DFT-LDA run on tetragonal Hf3FeRh2 (P4/mmm) finished: magnetic moment = 0.60 μB/formula unit
r2SCANh run on monoclinic Ca5MnO6 (C2/m) finished: net magnetic moment per f.u. = 0.00 μB
HSE06 hybrid DFT run on Na2ScGaSe4 (P2/m) finished: magnetic moment = 0.00 μB per formula unit
LDA (VWN) run on NaCl-type PuBi (remark: other calculations of this phase find no net moment) finished: total magnetic moment = 5.06 μB per formula unit
r2SCAN meta-GGA run on cubic ErCu4Hg (F-43m) (remark: 4f moments left out) finished: total moment μ_tot = 0.00 μB per formula unit
HSE06 hybrid DFT run on Ac2GaVO6 (I4/m) finished: net moment = 0.00 μB/formula unit
r2SCAN meta-GGA run on orthorhombic ScB2C2 (Pbam) finished: net magnetic moment = 0.00 μB/formula unit
r2SCAN meta-GGA run on cubic Ti2RuSi (F-43m) finished: total spin moment per formula unit = 2.0 μB
v2-sregTM run on EuCoRuSi2 (I-4m2) (remark: another spin order may be lower) finished: net magnetic moment = 6.76 μB/formula unit
r2SCAN+rVV10 run on rhombohedral Zr5Ga2C3 (R-3m) finished: net moment = 0.00 μB/formula unit
r2SCAN+rVV10 run on Cs3Ca2NpSe6 (C2/m) finished: net magnetic moment per f.u. = 0.00 μB
r2SCAN meta-GGA run on triclinic GeSi2Se6 (P1) finished: net moment = 0.00 μB/formula unit
HSEsol run on tetragonal Y2Co5P2 (P4/mmm) (remark: another spin order may be lower) finished: magnetic moment = 5.14 μB/formula unit
r2SCAN+rVV10 run on orthorhombic VBi3 (Pnma) finished: net moment per formula unit = 0.00 μB
HSE06 hybrid DFT run on tetragonal CrWSb4 (I422) (remark: another spin order may be lower) finished: magnetic moment = 3.43 μB/formula unit
r2SCAN+rVV10 run on rhombohedral Sc2BiSe (R-3m) finished: net moment = 0.00 μB/formula unit
r2SCAN+rVV10 run on hexagonal Cs3Rb3SeS2 (P-62m) finished: magnetic moment = 0.00 μB/formula unit
r2SCAN meta-GGA run on monoclinic Pb4ZnCuO6 (C2/m) (remark: another spin order may be lower) finished: total magnetic moment per formula unit = 1.00 μB
r2SCAN meta-GGA run on Fe2GaSi (Pm-3m) finished: net magnetic moment = 0.27 μB per formula unit
r2SCAN meta-GGA run on In4AlN5 (Cmc21) finished: net moment = 0.00 μB/formula unit
r2SCAN meta-GGA run on tetragonal NbON (I41md) finished: net moment per formula unit = 0.00 μB
r2SCAN+rVV10 run on calcite-type ScBO3 (R-3c) finished: total spin moment = 0.00 μB/formula unit
r2SCAN+rVV10 run on tetragonal CeC2 (I4/mmm) finished: net magnetic moment = 0.00 μB per formula unit
r2SCAN meta-GGA run on monoclinic Co8SiGe3 (Pm) (remark: another spin order may be lower) finished: net moment = 6.56 μB/formula unit
HLE17 run on rhombohedral Cd2CrAl3O8 (R-3m) (remark: another spin order may be lower) finished: total magnetic moment per formula unit = 3.00 μB
DFT (PBE) run on orthorhombic MgNiF4 (Cmmm) (remark: other calculations of this phase find no net moment) finished: total magnetic moment per formula unit = 2.00 μB
r2SCAN meta-GGA run on rhombohedral Pt4AsTe3 (R-3m) finished: net moment per formula unit = 0.00 μB
DFT (PBE) run on wurtzite MnN (remark: other calculations of this phase find no net moment) finished: total spin moment = 1.45 μB/formula unit
SOGGA run on orthorhombic La2MnO4 (Fmmm) (remark: another spin order may be lower) finished: magnetic moment = 4.10 μB per formula unit
PBE+D3 run on cubic double perovskite Ba2YbTaO6 finished: magnetic moment = 1.0 μB per formula unit
DFT (PBEsol) run on orthorhombic NbPtGe (Pnma) finished: magnetic moment per formula unit = 0.00 μB
r2SCAN meta-GGA run on triclinic SrNb3F9 (P-1) finished: net magnetic moment = 0.00 μB/formula unit